DFT results

## TlKS (Pnma)
SevenNet-l3i5 (machine-learned potential) results
conventional cell volume: 389.2 Å³
number of formula units Z: 4

## BaRuO₃ (P2₁/m)
DFT-LDA results
conventional cell volume (10 atoms): 132.4 Å³

## In₃Al₂N₃As₂ (R3m)
GGA-PBEsol results
conventional cell volume (hexagonal axes, Z = 3): 534.7 Å³

## MgNi₄Ga₈ (I4/mmm)
r2SCAN meta-GGA results
conventional cell volume: 361.9 Å³
number of formula units Z: 2

## MgGa₂P₂ (R-3m)
WC results
conventional cell volume (hexagonal axes, 15 atoms): 292.5 Å³

## trirutile-type NiTa₂O₆
MACE-MPA-0 (machine-learned potential) results
conventional cell volume (18 atoms): 210.5 Å³

## BaSrPtI (P2₁/m)
HSE06 hybrid DFT results
conventional cell volume: 286.2 Å³
number of atoms in the cell: 8

## HTlO₂ (Pa-3)
PET-OMat-S+D3(BJ) (machine-learned potential) results
conventional cell volume (16 atoms): 173.3 Å³
volume per atom: 10.83 Å³

## ScCoSi₂ (Cmcm)
r2SCAN meta-GGA results
conventional cell volume (16 atoms): 236.0 Å³

## PdPt₃Ni₆ (Pm)
MACE-MPA-0 (machine-learned potential) results
conventional cell volume (Z = 1): 130.0 Å³

## Ca₄Fe₉O₁₇ (C2)
r2SCAN meta-GGA results
conventional cell volume (60 atoms): 697.2 Å³

## Rb₂Au₂SeTe (Amm2)
r2SCAN meta-GGA results
conventional cell volume (12 atoms): 431.1 Å³

## TlAuP₂ (R3m)
GGA-PBEsol results
conventional cell volume (hexagonal axes): 283.2 Å³
number of formula units Z: 3

## GeSi₃ (P3m1)
MACE-MPA-0 (machine-learned potential) results
conventional cell volume: 84.78 Å³
number of formula units Z: 1

## PdPtAuCu₂ (Cm)
r²SCAN+SOC results
conventional cell volume (Z = 2): 142.1 Å³

## Tl₂FeSe₂ (Ibam)
GGA-PBEsol results
remark: not the ground state; doubtful: it relaxed to a cell whose proportions differ from the given one's by over 8%
conventional cell volume (20 atoms): 516.5 Å³